Crystal, Space group, Method, Remark, Total spin moment [μB/formula unit]
Fe2 O6 Se1, P321, PBE+U, -, 0.00
C16 Mn1 Sc3 Ti12, Im-3m, DFT-r2SCAN, -, 2.28
Ag15BiAl8B8Se32, P-4, r2SCANh, -, 0.00
Au2 Si2 Th1, I4/mmm, DFT-r2SCAN, -, 0.00
La4 Sn1 Zn3, R-3m, DFT-r2SCAN, -, 0.00
B1 Fe6 Si2, P-62m, DFT-r2SCAN, -, 13.29
Ba3LaTe5, P63/mcm, DFT-PBE, -, 0.00
Fe3 O6 Ti1, R3, PW91, -, 9.99
O2 Pb1 Pd1, Imma, DFT-r2SCAN, -, 0.00
Bi2MnScO6, P21/c, DFT-r2SCAN, -, 0.00
C1 Re2 Ru1, P-6m2, DFT-r2SCAN, -, 0.00
Co1 O14 S2 Te2 Y2, P-1, r2SCAN+U, -, 3.00
zircon-type TmVO4, -, DFT-r2SCAN, 4f moments left out, 0.00
La2 O4 Se1 Si1, Pbcm, DFT-HSE06, -, 0.00
Cs2 F6 Ge1, Fm-3m, r2SCAN+rVV10, -, 0.00
HgMnSe2, R3m, DFT-PBE, another spin order may be lower, 4.99
Cu2 Fe3 O24 P6 Sb1, P1, r2SCAN+U, -, 5.00
Co2 Ga1 Ta1, P4/mmm, v2-sregTM, another spin order may be lower, 2.01
Ba3 Fe3 Nb1 O14 Si2, P321, r2SCAN+U, -, 5.00
Cs1 F6 In1 Rb2, Pc, DFT-r2SCAN, -, 0.00
TiNb2O5, P63/mmc, r2SCAN+U, -, 0.00
Ag1 Te2, P-3m1, r2SCAN+rVV10, -, 0.00
Mo1 Re1 S2 Se2, P3m1, DFT-PBE, -, 0.14
antiperovskite Sc3AlC, Pm-3m, DFT-r2SCAN, -, 0.00